* LiScU2O4Cl8 (C2/m): r²SCAN+rVV10 unit-cell volume (32 atoms) 706.6 Å³
* TaAlGe (F222): r2SCAN unit-cell volume 386.6 Å³, number of atoms in the cell 24
* VMoC (P3m1): r2SCAN unit-cell volume (Z = 1) 34.85 Å³
* B₅N₂Sb₃ (Imm2, no. 44): PBE unit-cell volume 254.6 Å³, number of formula units Z 2
* NaRhGeO₄ (Imma, no. 74): r2SCAN unit-cell volume (Z = 4) 315.3 Å³
* V₆CoRh intermetallic (Pm3̄, no. 200): r2SCAN unit-cell volume 102.9 Å³, number of formula units Z 1
* Sr₃Ge₂O₇ (I4/mmm, no. 139): r2SCAN unit-cell volume 291.4 Å³, number of atoms in the cell 24, volume per atom 12.14 Å³
* ScGe₂SbS₅ (P3m1, no. 156): rev-vdW-DF2 unit-cell volume (9 atoms) 192.2 Å³, volume per atom 21.36 Å³
* Nb₆Fe₇ intermetallic (R3̄m, no. 166): PET-OMat-S (machine-learned potential) unit-cell volume (hexagonal axes) 554.0 Å³, number of formula units Z 3
* CaCu₃SiGe₃O₁₂ (R3̄, no. 148): r2SCAN unit-cell volume (hexagonal axes, Z = 3) 548.1 Å³
* NiNb4S8 (P63/mmc): r2SCAN unit-cell volume 464.9 Å³, number of atoms in the cell 26
* gallium aluminum arsenide (GaAlAs₂) (Cm, no. 8): PBEsol unit-cell volume 547.7 Å³, number of formula units Z 6
* Pb₃S₂BrCl (Cm, no. 8): PBEsol unit-cell volume 440.2 Å³, number of formula units Z 2
* magnesium tantalum indium carbide (MgTaInC) (P6̄m2, no. 187): SevenNet-l3i5 (machine-learned potential) unit-cell volume 134.0 Å³, number of formula units Z 2
* Cd2Ta2O7 (Fd-3m): MACE-MPA-0 (machine-learned potential) unit-cell volume (Z = 8) 1167 Å³
* PtAg₃ intermetallic (Pm3̄m, no. 221): r²SCAN+SOC unit-cell volume (Z = 1) 66.42 Å³, volume per atom 16.60 Å³